compound, space group, theory, α_dir(589 nm) [per μm], ideal solar cell efficiency for a 0.5 μm thick absorber with direct absorption only [%]
MgNbRuGa, F-43m, r2SCAN shifted to the HSE06 gap, 83, 15.5
Ra2LaRuO6, Fm-3m, r2SCAN shifted to the HSE06 gap, 0.00, 5.7